DFT results

compound	functional	remark	film electronic permittivity (out-of-plane)
tetragonal MgF₂ (100)/bcc Mo (110) stack	r2SCAN+rVV10	this method missed its lab check	1.96
hexagonal BN (0001)/cubic TaC (100) stack	r2SCAN+rVV10	this method missed its lab check	2.74
rhombohedral LaAlO₃ (112̄0) (distorted by relaxation)/cubic TiN (100) stack	r2SCAN+rVV10	carriers leaked into the film; this method missed its lab check	4.47
orthorhombic LaScO₃ (001)/fcc Ni (110) stack	r2SCAN+rVV10	this method missed its lab check	4.73
orthorhombic AlGaN₂ (010)/tetragonal WSi₂ (001) stack	r2SCAN+rVV10	this method missed its lab check	4.75